Simulation summary

Compound, Symmetry, Method, Remark, Result
Pd5Ag3, Amm2, PET-OMAD-S (machine-learned potential), -, unit cell volume (Z = 2) 243.9 Å³
trigonal Al3InP3Sb, No. 156, SevenNet-0 (machine-learned potential), -, unit cell volume 192.8 Å³; number of formula units Z 1
tetragonal NbTaS5, No. 107, DFT-PBEsol, -, unit cell volume (Z = 2) 470.3 Å³; volume per atom 33.59 Å³
rhombohedral Re4TlRb2CsTe8Se2, No. 146, r2SCAN+rVV10, -, "unit cell volume (hexagonal axes, Z = 9) 5652 Å³"
trigonal Pt9CoMn2, No. 164, DFT-HSE06, not the ground state, unit cell volume (12 atoms) 179.1 Å³; volume per atom 14.93 Å³
triclinic C17H16Br2N2, No. 2, r2SCAN+rVV10, -, unit cell volume (74 atoms) 731.9 Å³
rhombohedral GaBAs2, No. 160, vdW-DF-C09, -, "unit cell volume (hexagonal axes, 12 atoms) 221.2 Å³"
hexagonal Zn3IrEu2, No. 194, PBE+U, -, unit cell volume 249.1 Å³; number of atoms in the cell 12
monoclinic BiMn2Na3O6, No. 12, CHGNet 0.3.0 (machine-learned potential), -, unit cell volume 307.0 Å³; number of formula units Z 2
TiTaNi6, Pmm2, DFT-r2SCAN, -, unit cell volume (8 atoms) 93.84 Å³
monoclinic SnCdNa2S4, No. 5, DFT-r2SCAN, -, unit cell volume (Z = 2) 426.2 Å³; volume per atom 26.64 Å³
orthorhombic Tb2Ba3P4S16, No. 60, BLYP, -, unit cell volume 2801 Å³; number of formula units Z 4
hexagonal SiSn, No. 187, DFT-r2SCAN, -, unit cell volume 108.5 Å³; number of formula units Z 2; volume per atom 27.12 Å³
tetragonal Pd5Mg2Y, No. 139, DFT-r2SCAN, -, unit cell volume 263.0 Å³; number of formula units Z 2; volume per atom 16.44 Å³
tetragonal Re2TaTi, No. 99, DFT-r2SCAN, -, unit cell volume 62.69 Å³; number of formula units Z 1
orthorhombic Ni5Ti, No. 65, SevenNet-0 (machine-learned potential), -, unit cell volume (Z = 2) 135.2 Å³
orthorhombic NiMg2La, No. 63, DFT-r2SCAN, -, unit cell volume (Z = 4) 357.0 Å³; volume per atom 22.31 Å³
monoclinic CdCu2SiSe2S2, No. 5, DFT-r2SCAN, -, unit cell volume (Z = 2) 330.6 Å³
rhombohedral Si2GeSn, No. 160, DFT-PBEsol, -, unit cell volume (hexagonal axes) 289.9 Å³; number of atoms in the cell 12
monoclinic PdLa4O7, No. 12, DFT-r2SCAN, -, unit cell volume (24 atoms) 370.5 Å³
monoclinic PbSnCs2Cl3Br3, No. 6, PW91, -, unit cell volume 369.2 Å³; number of atoms in the cell 10
tetragonal TiZrSr2O6, No. 123, SevenNet-0 (machine-learned potential), -, unit cell volume 136.1 Å³; number of atoms in the cell 10
monoclinic Cu2NaK2Br6, No. 12, r2SCAN+U+rVV10, -, unit cell volume (22 atoms) 662.6 Å³
monoclinic Al4PtTi3, No. 6, DFT-PBEsol, -, unit cell volume (8 atoms) 122.4 Å³; volume per atom 15.30 Å³